{"compound": "Ag3SbTe4", "space_group": "Pmn21", "method": "r2SCAN+rVV10", "Ag a-axis RMS displacement at 298 K [Å]": 0.220, "RMS atomic displacement (Ag, b axis, 298 K) [Å]": 0.222, "298 K rms displacement ⟨u_c²⟩^(1/2) of silver atoms [Å]": 0.200, "Sb a-axis RMS displacement at 298 K [Å]": 0.137, "RMS atomic displacement (Sb, b axis, 298 K) [Å]": 0.133, "298 K rms displacement ⟨u_c²⟩^(1/2) of antimony atoms [Å]": 0.126}
{"compound": "BaAu2SiSe3S", "space_group": "P1", "method": "r2SCAN+rVV10", "modulus of rigidity (G) [GPa]": 11.2, "Young's modulus E [GPa]": 30.3, "Poisson's ratio ν": 0.36, "ρ_calc [g cm⁻³]": 6.55, "bulk modulus of elasticity [GPa]": 33.1, "universal anisotropy index (5G_V/GR + KV/KR − 6)": 2.3}